Simulation summary

r²SCAN run on La5O2NS4 (C2/m, monoclinic), at 300 K finished: wavenumber below which vibrational modes carry 50% of the heat current = 46 cm^-1, wavenumber below which vibrational modes carry 90% of the heat current = 112 cm^-1
r²SCAN run on Sc4Ru2RhSn (R-3m) finished: width of the hyperbolic region = 0.00 eV, avg. Im ε_inter for λ from 800 to 2500 nm = 47
HSE run on TiZnRbOF5 (Imma, orthorhombic) finished: average volume per atom = 15.3 Å³ per atom
r²SCAN run on SmLiGe2 (Pnma, orthorhombic) finished: unscreened plasma energy of the conduction electrons = 2.75 eV, minimum unscreened plasma energy over polarizations = 2.08 eV, lowest plasmon excitation energy = 15.05 eV, percentage of solar radiation absorbed by an opaque slab = 53 %, T_lum (film thickness 10 nm) = 26 %, width of the hyperbolic region = 0.00 eV